Simulation summary

compound & space group & functional & result \\
\hline
Ti2FeHg & P4/nmm & r2SCAN meta-GGA & shear modulus 39 GPa; Young's modulus 103 GPa \\
MgMo2O5 & Cmcm & r2SCAN+U & shear modulus 60 GPa; Young's modulus 160 GPa \\
europium rhodium silicide (EuRhSi3) & I4mm & r2SCAN meta-GGA & shear modulus 59.7 GPa; Young's modulus 153 GPa; Poisson ratio 0.28; density 6.46 g/cm³; hydrostatic bulk modulus 114 GPa; universal anisotropy index 0.05 \\
magnesium ruthenium niobium oxide (MgRuNbO6) & P4_2nm & r2SCAN meta-GGA & shear modulus 87.3 GPa; Young's modulus 227 GPa; Poisson ratio 0.30; density 5.24 g/cm³; hydrostatic bulk modulus 186 GPa; universal anisotropy index 1.8 \\